Simulation summary

crystal & symmetry & system & observed & functional & remark & result \\
\hline
holmium hexaboride & Pm-3m & - & - & r2SCAN meta-GGA & - & ε$_{1}$ at 633 nm 0.08; ε$_{2}$ at 633 nm 0.94 \\
RhRuSe4 & P21/c & - & - & r2SCAN meta-GGA & - & 4d-projected local density of states at the Fermi level per eV per rhodium atom 1.05; 4d-projected local density of states at the Fermi level per eV per ruthenium atom 0.56; 4p-projected local density of states at the Fermi level per eV per selenium atom 0.32 \\
tetragonal strontium tin oxide & I4/mcm & substitutional Li impurity at the Sr site & - & r²SCAN with HSE06 band edges & - & E(−/0) - E$_{VBM}$ 0.99 eV; E$_{CBM}$ - E(−/0) 2.49 eV \\
Mg$_{2}$AuGaSe$_{4}$ & I-42m & - & - & MN15 & - & calculated bandgap 3.26 eV \\
Ti6BP2 & P-62m & - & - & DFT (PBEsol) & - & volume 13.6 Å3/atom \\
Sr$_{3}$AlAs$_{3}$ & Cmce & - & - & r²SCAN+rVV10 & - & pressure coefficient of the highest-frequency mode 6.2 cm-1/GPa; mode Grüneisen parameter γ of the highest optical phonon 0.84; lowest mode Grüneisen constant from 50 cm-1 upwards -0.7; bulk modulus B 48 GPa \\
AgZn2InTe4 & I-42m & gap: HSE06, wavelength: 589, thickness: 500 & - & an independent-particle absorption spectrum (r²SCAN+rVV10, shifted to HSE06's gap) & - & calculated energy of the absorption threshold above the fundamental gap 0.06 eV; n at 589 nm 3.30; double refraction for 589 nm light 0.034 \\
3C-gallium monophosphide & - & - & band gap 2.3 eV (zinc-blende, indirect) & B3LYP & - & calculated bandgap 2.58 eV \\
TiCrB$_{4}$ & P6/mmm & - & - & r2SCAN meta-GGA & - & interband ε$_{2}$ at 3 eV 15; interband ε$_{2}$ at 5 eV 7.1 \\
lutetium dititanate & C2/m & - & - & HSE06+BSE & doubtful & electron–hole binding energy of the lowest direct excitonic state 1.094 eV; lowest bright exciton energy 4.562 eV; index of refraction n at a wavelength of 589 nm accounting for electron-hole attraction 2.084 \\
ThP$_{2}$S$_{6}$ & P4$_{2}$/m & - & - & r²SCAN+rVV10 & - & bulk-to-shear modulus ratio 2.05; speed of longitudinal sound waves 3.38 km s⁻¹; transverse elastic wave velocity v$_{t}$ 1.84 km s⁻¹; average sound velocity 2.05 km s⁻¹; θ$_{D}$ 206 K; glass limit of κ$_{lat}$ 0.45 W/m·K \\
TaRe$_{3}$S$_{4}$Te$_{4}$ & R3m & substitutional Sb impurity at the Ta site, 1 in 4 & - & HSE06 hybrid DFT & - & D(E) averaged from about 0.4 eV below to about 0.4 eV above E$_{F}$ 0.299 states/eV per atom \\